Calculated properties

intermetallic CaNb₂Ru₃ (space group #123)
functional: r2SCAN meta-GGA
energy below which phonons contribute half of the electrical resistivity at 77 K: 17 meV

Ca2Pd2Ge (space group Fdd2)
functional: r2SCAN meta-GGA
energy below which phonons contribute half of the electrical resistivity at 77 K: 10 meV

LaMg₂Sb₂ (lanthanum magnesium antimonide) (space group #164)
functional: PBEsol + spin-orbit coupling
energy below which phonons contribute half of the electrical resistivity at 77 K: 7.7 meV

intermetallic Au₄Al₃ (space group #139)
functional: r2SCAN meta-GGA
energy below which phonons contribute half of the electrical resistivity at 77 K: 4.6 meV

intermetallic Zr₅AlSn₃ (space group #193)
functional: r2SCAN meta-GGA
energy below which phonons contribute half of the electrical resistivity at 77 K: 11 meV

Pd2Sn (space group Pnma)
functional: PBEsol + spin-orbit coupling
energy below which phonons contribute half of the electrical resistivity at 77 K: 8.7 meV

Ti₂NbSi₂ (titanium niobium silicide) (space group #127)
functional: r2SCAN meta-GGA
energy below which phonons contribute half of the electrical resistivity at 77 K: 22 meV

intermetallic Li₃Pb (space group #225)
functional: r2SCAN meta-GGA
energy below which phonons contribute half of the electrical resistivity at 77 K: 6.2 meV

BaIr2GaAs (space group I4mm)
functional: PBEsol + spin-orbit coupling
energy below which phonons contribute half of the electrical resistivity at 77 K: 9.2 meV

intermetallic BaZn₂Sn₂ (space group #129)
functional: PBEsol + spin-orbit coupling
energy below which phonons contribute half of the electrical resistivity at 77 K: 7.9 meV

LaAu3In4 (space group P4/mmm)
functional: r2SCAN meta-GGA
energy below which phonons contribute half of the electrical resistivity at 77 K: 6.8 meV

Nb₂CAs MAX phase
functional: r2SCAN meta-GGA
energy below which phonons contribute half of the electrical resistivity at 77 K: 20 meV